Computed values

Compound & Space group & Case & Theory & Remark & Result \\
\hline
titanium monosilicide & Cmmm, No. 65 & - & LDA & - & mean density of states in a window of roughly ±0.2 eV centred on E$_F$ 0.522 states/eV per atom; mean Fermi velocity ⟨v$_F$⟩ 4.474 10⁵ m/s \\
CuAlHfS$_4$ & Imma, No. 74 & conduction electrons & r2SCAN+SOC & The undoped crystal's own electrons and holes change the coefficient by 10 μV/K or more up to 10¹⁸ per cm³ at 600 K and up to 10¹⁹ at 900 K, and the second set's often at heavier doping and lower temperature too. Those values hang on the gap, and on giving electrons and holes the same relaxation time. r2SCAN usually makes a gap too narrow. HSE06 gives these bands a gap of 1.08 eV & thermopower at 900 K for a doping level of 1e+18 cm⁻³ -95 μV K⁻¹; thermopower at 900 K for a doping level of 1e+19 cm⁻³ -192 μV K⁻¹; thermopower at 900 K for a doping level of 1e+20 cm⁻³ -152 μV K⁻¹ \\
Sc4SnS2 & Cmcm & - & r2SCAN & - & shear modulus 45.3 GPa; E 116 GPa; Poisson's ratio 0.28; crystal density 4.19 g/cc; K 89.1 GPa; universal anisotropy index A^U 0.92 \\
rock-salt scandium phosphide(111) surface & - & top layer half a layer of Sc, then P & r2SCAN & - & azimuthally averaged tensile surface stress -1.2 N/m \\
C$_{20}$H$_{24}$Cl$_4$N$_6$Zn$_2$ & P$\bar{1}$, No. 2 & - & r2SCAN+rVV10 & - & occupation n_2p per N atom 3.6; centre of gravity of the occupied N 2p states with respect to the top of the valence band -3.40 eV; occupation n_1s per H atom 0.7; centre of gravity of the occupied H 1s states with respect to the top of the valence band -4.80 eV; occupation n_3d per Zn atom 10; centre of gravity of the occupied Zn 3d states with respect to the top of the valence band -4.55 eV \\
Rb$_2$AgNbS$_4$ & Fddd, No. 70 & niobium on the silver site (Nb$_{Ag}$) & r2SCAN+rVV10 with HSE06 band edges & - & (+1/0) defect level above the top of the valence band 1.28 eV; (+1/0) defect level below the bottom of the conduction band 1.85 eV; (0/-1) defect level above the top of the valence band 2.91 eV; (0/-1) defect level below the bottom of the conduction band 0.22 eV \\
cubic TbNiSb(110)/hexagonal MoTe$_2$(0001) & - & - & r2SCAN+rVV10 with HSE06 band edges & 4f levels left out & valence-band offset (film minus the substrate) 0.742 eV; conduction-band offset (film minus the substrate) -0.0192 eV \\
RbAgCuCl5 & C2/c & - & r2SCAN+U+rVV10 & - & zz component of the Rb electric-field-gradient tensor in its principal axis system 2.15 ×10²¹ V/m²; η$_Q$(Rb) 0.71; Rb quadrupolar coupling magnitude 6.93 MHz; highest-frequency Rb NQR line 3.75 MHz; zz component of the Ag electric-field-gradient tensor in its principal axis system -6.98 ×10²¹ V/m²; η$_Q$(Ag) 0.20 \\
Sr$_3$CaS$_4$ & P4/mmm, No. 123 & - & r2SCAN+rVV10 & - & bulk/shear modulus ratio 1.49; v$_l$ 5.57 km s⁻¹; shear wave velocity 3.31 km s⁻¹; average acoustic velocity 3.67 km s⁻¹; Debye temperature 368 K; glass limit of κ$_{lat}$ 0.77 W m⁻¹ K⁻¹ \\
YPtB4 & I4/mmm & - & r2SCAN & - & occupation n_4d per Y atom 1.8; occupied Y 4d band center relative to the Fermi level -4.19 eV; occupation n_5d per Pt atom 8.6; occupied Pt 5d band center relative to the Fermi level -4.93 eV; occupation n_2p per B atom 2.5; occupied B 2p band center relative to the Fermi level -5.37 eV \\
Ba$_2$Ge$_2$Se$_5$ & Pnma, No. 62 & - & r2SCAN+rVV10 & - & rms displacement of Ba along the a axis at 298 K 0.119 Å; √⟨u_b²⟩ of Ba at 298 K 0.108 Å; u$_{rms}$,∥c(Ba, 298 K) 0.124 Å; rms displacement of Ge along the a axis at 298 K 0.113 Å; √⟨u_b²⟩ of Ge at 298 K 0.132 Å; u$_{rms}$,∥c(Ge, 298 K) 0.117 Å \\
Li$_2$RbPSeS$_3$ & Cm, No. 8 & - & PET-OMat-S (machine-learned potential) & - & enthalpy of formation -0.93 eV atom⁻¹ \\
Ce$_3$Au$_6$Sn$_5$ & Pmmn, No. 59 & - & r2SCAN & - & DOS at the Fermi level 0.41 per eV per atom \\
Ti2Cu3Ga & Cmmm & - & r2SCAN & doubtful & Voigt–Reuss–Hill shear modulus 46.70 GPa; E$_{VRH}$ 125.4 GPa; Poisson's ratio (Voigt–Reuss–Hill average) 0.343; v$_L$ (polycrystal) 5.252 km s⁻¹; polycrystalline transverse sound velocity 2.567 km s⁻¹; Θ$_D$ (elastic) 357.0 K \\
tetragonal Ni$_3$P(110)/PbFCl-type LaSF(001) & - & - & r2SCAN+rVV10 & this method failed a lab check: work of separation & W$_{sep}$ 1.34 J/m2 \\
CaGa$_2$P$_2$O$_7$ & R32, No. 155 & - & r2SCAN & - & average electron effective mass 1.10 m₀ \\